At the r2SCAN level, Mg4Zr3 (I4/mmm) shows a volume per atom of 23 Å³ per atom.
According to HSE06, a copper vacancy (V_Cu) in monoclinic Cu2CdGeTeS3 (Cm, no. 8) has a (0/-) CTL above the VBM of 0.05 eV and a (0/-) CTL below the CBM of 1.15 eV.
According to WC, orthorhombic potassium thallium selenide (KTlSe3) (Cmc2_1, no. 36) has a hole effective mass m_h* harmonically averaged over directions of 0.959 m₀.
According to r2SCAN+rVV10, orthorhombic Ni-Bi compound NiBi3 (Pnma, no. 62) has a volume-normalised absorption cross-section of a small spherical particle in water over 400–700 nm of 11 μm²/μm³ and a volume-normalised absorption cross-section of a small spherical particle in water over 700–1350 nm of 4.4 μm²/μm³.
At the r2SCAN+rVV10 level, orthorhombic La-Pd-Bi compound La5PdBi2 (Pnma, no. 62) shows a D(E_F) of 0.84 per eV per atom.
According to r2SCAN, cubic V-Pd compound V2Pd (Fd-3m, no. 227) has a calculated E_g of 0.0 eV.
At the r2SCAN level, monoclinic sodium protactinium fluoride (Na3PaF7) (Cm, no. 8) shows an average Bader volume of Na of 8.7 Å^3, an average Bader volume of Pa of 17.7 Å^3 and an average Bader volume of F of 16.8 Å^3.
At the r2SCAN+rVV10 level, triclinic rubidium magnesium plutonium chloride (RbMg2PuCl8) (P-1, no. 2) shows a spacing between the uppermost valence band and the next one of like spin of 0.20 eV and an energy offset to the valence-band maximum of the other spin channel of 1.99 eV.
At the vdW-DF level, PtCu3 (Pm-3m) (-2% biaxial strain in the (110) plane) shows a near-Fermi-level density of states (DOS, window half-width ≈ 0.2 eV) of 0.381 states/eV per atom.
According to r2SCAN, orthorhombic Fe-In-Sn compound FeInSn (Fddd, no. 70) has a largest atom-resolved magnetic moment of 2.63 Bohr magnetons, a μ_0M of 0.47 T, a Fermi-level spin polarization magnitude of 3 % and an energy advantage of parallel spin alignment over the best alternative arrangement of 19 meV per magnetic atom.
At the PBEsol level, tetragonal Lu3O4I (P4/mmm, no. 123) shows a modulus of rigidity (Hill average) of 26.39 GPa, a Young's modulus (Voigt–Reuss–Hill average) of 70.38 GPa, a single-crystal elastic constant C11 of 198.8 GPa, a single-crystal elastic constant C12 of 74.32 GPa and a single-crystal elastic constant C13 of 20.87 GPa.
According to rVV10, triclinic C3H6N8 (P-1, no. 2) (at a pressure of 1 GPa) has a calculated minimum vertical band gap of 3.815 eV.